Calculated properties

Formula  Space group  Case  Functional  Remark  Result  measured
CrTe2  P63/mmc  -  r2SCAN+rVV10  -  volume 25.8 Å³/atom  -
tetragonal Ti2NiAu  #99  (100) plane strained biaxially by +2.4%, remaining dimensions unchanged  r²SCAN  -  lowest optical phonon at the zone centre (negative if imaginary) 109.1 cm⁻¹  -
Li2ZrF6  P-31m  -  r2SCAN+rVV10  -  highest phonon at Γ with LO-TO splitting 643 cm⁻¹  -
tetragonal CaCu5In  #119  -  r²SCAN  -  nearest neighbours (Cu–Cu) 2.44 Å; nearest neighbours (Cu–In) 2.55 Å; nearest neighbours (Ca–Cu) 2.90 Å  -
cubic SrGaF6  #225  -  r²SCAN  -  interband ε2 (0.5 eV) 7.7; interband ε2 (0.75 eV) 1.1; interband ε2 (1 eV) 0.09; interband ε2 (1.25 eV) 0.00; interband ε2 (1.5 eV) 0.00; interband ε2 (2 eV) 0.00  -
pyrite FeS2  Pa-3  at 600 K  r²SCAN  -  lattice thermal conductivity 20 W/(m K); isotopically pure lattice thermal conductivity 20 W/(m K); lattice thermal conductivity in 100 nm grains 15 W/(m K); lattice thermal diffusivity 6.6 mm²/s; isochoric heat capacity 2.99 MJ/(m³ K); heat capacity weighted anharmonic linewidth percent of frequency 0.50  -
GaAl5As6  Pmm2  at 2 GPa  GGA-PBEsol  without LO-TO splitting  top optical phonon 388 cm-1  -
rhombohedral ordered In0.2Ga0.2Al0.6Sb  #160  -  r²SCAN  -  density 4.769 g/cm³; mean distance to the nearest neighbour 2.682 Å; lattice constant a 4.413 Å; lattice constant c 54.15 Å; mean distance from the Sb site to its 4 nearest neighbours 2.705 Å  -
monoclinic MgThI4Br2  #12  -  r2SCAN+D3(BJ)  -  density 4.723 g/cm³; mean distance to the nearest neighbour 2.839 Å; lattice constant a 7.015 Å; lattice constant b 12.86 Å; lattice constant c 7.220 Å; β of the conventional cell 93.97 °  -
triclinic Co(H3PO4)2(H2PO4)2  #2  -  r2SCAN+U+rVV10  -  mean spins with what they induce (Co) 3 μB  -
(100) ReO3-type FeF3 surface  #221  terminated by a half-occupied layer of F, with FeF2 beneath, from the bulk band edges  r2SCAN+U  -  surface ionization energy 10.83 eV  -
Ca3Ag3Zn2  Cmcm  -  r²SCAN  -  states at the Fermi level 0.47 per eV per atom  -
orthorhombic Ga2GeO5  #58  Ge-site vanadium, sublattice concentration 1/4  r²SCAN  -  net spin moment of the cell 1 μB  -
tetragonal LiSi  #88  positive charge carriers (holes)  HSE06 + spin-orbit coupling  -  highest power factor over relaxation time (300 K) 10 ×10¹⁰ W/(m K² s); highest power factor over relaxation time (600 K) 29 ×10¹⁰ W/(m K² s); highest power factor over relaxation time (900 K) 55 ×10¹⁰ W/(m K² s)  -
Ti-site Ni at the interface of TiSi2(311) (C54 structure) with silicon (111)  -  incorporated dose: 1.3x10^14 at/cm2  r²SCAN  another sort of site lies lower; an idealized interface; this method failed its lab check  electron barrier 0.32 eV; hole barrier 0.46 eV  -
LaAl3(BO3)4  R32  holes  r2SCAN + spin-orbit coupling  -  Seebeck coefficient at 900 K (doping 1e+18 per cm³) 763 μV/K; Seebeck coefficient at 900 K (doping 1e+19 per cm³) 565 μV/K; Seebeck coefficient at 900 K (doping 1e+20 per cm³) 367 μV/K; Seebeck coefficient at 900 K (doping 1e+21 per cm³) 177 μV/K  -
tetragonal AgHg2BS4  #82  -  r²SCAN  -  lowest optical phonon at the zone centre (negative if imaginary) 20.12 cm⁻¹  -
cubic ordered Hf3Sn0.5Si0.5  #200  fixed Hf6WSi cell  r2SCAN+rVV10  -  density of states within about 0.2 eV of the Fermi level 1.082 states/eV per atom  -
tetragonal NaTaO3  P4/mbm  -  G₀W₀@r2SCAN  -  calculated band gap by G0W0 4.21 eV  NaTaO3 (phase not stated): band gap = 4.0 eV (powder, NiO-loaded photocatalyst)
tetragonal Sc5Pd4Ag  #123  -  r²SCAN  -  unscreened plasma energy of free electrons 5.84 eV; least unscreened plasma energy over polarisations 5.15 eV; lowest plasmon 10.86 eV; plasmonic quality −ε1/ε2 at 633 nm 0.84; sunlight absorbed by an opaque piece 38 %; daylight through a 10 nm film 59 %  -
ordered K0.5Na0.5GeAs  -  (11-20)-oriented film, thickness ≈ 8 Å, In substituted for the outermost Na  HSE12s  -  electron affinity 2.61 eV  -
Ti2PtP2  P63/mmc  -  r²SCAN  -  shear modulus 37.1 GPa; Young's modulus 103 GPa; Poisson ratio 0.39; density 7.44 g/cm³; hydrostatic bulk modulus 148 GPa; universal anisotropy index 3.2  -
tetragonal Sr2TeF2  #139  interstitial F (F_i), in the growth regime where the defect forms most readily  r2SCAN with HSE06 band edges  -  formation energy with Fermi level at valence band top (charge +1) 1.33 eV; formation energy with Fermi level at valence band top (charge 0) 1.49 eV; formation energy with Fermi level at valence band top (charge -1) 2.24 eV  -
tetragonal ordered Al2Sn0.5Si0.5Te  #82  -  GGA-PBEsol  -  calculated smallest direct gap 0.909 eV  -
orthorhombic YIr2Al4  #62  -  r²SCAN  -  field gradient Vzz (Y) 5.66 ×10²¹ V/m²; field gradient's asymmetry (Y) 0.14  -
orthorhombic NbW  #65  -  r²SCAN  -  interband ε2 (3 eV) 20; interband ε2 (5 eV) 23  -
cubic Rb2CaZnF6  #225  -  SevenNet-l3i5+D3(BJ) (machine-learned potential)  -  shear modulus (Hill average) 30.42 GPa; Young's modulus (Hill average) 78.10 GPa; elastic constant C11 110.0 GPa; elastic constant C12 35.27 GPa; elastic constant C44 26.50 GPa; Poisson's ratio (Hill average) 0.284  -
rhombohedral SrPdGa2  #166  -  r²SCAN  -  unscreened plasma energy of free electrons 5.23 eV; least unscreened plasma energy over polarisations 2.69 eV; lowest plasmon 12.32 eV; plasmonic quality −ε1/ε2 at 633 nm 0.95; sunlight absorbed by an opaque piece 41 %  -
orthorhombic Cd2ZnSe3  #44  electron transport  r2SCAN + spin-orbit coupling  -  highest power factor over relaxation time (300 K) 1.3 ×10¹⁰ W/(m K² s); highest power factor over relaxation time (600 K) 3.5 ×10¹⁰ W/(m K² s); highest power factor over relaxation time (900 K) 6.3 ×10¹⁰ W/(m K² s)  -
cubic PbSiO3  #221  -  optPBE-vdW  -  lowest optical phonon at the zone centre (negative if imaginary) 115.4 cm⁻¹  -
tetragonal Zr2N  #141  -  HSEsol  -  calculated band gap 0.00 eV  -
HgZn2Se3  Cc  holes  HSE06 + spin-orbit coupling  -  highest power factor over relaxation time (300 K) 6.5 ×10¹⁰ W/(m K² s); highest power factor over relaxation time (600 K) 22 ×10¹⁰ W/(m K² s); highest power factor over relaxation time (900 K) 42 ×10¹⁰ W/(m K² s)  -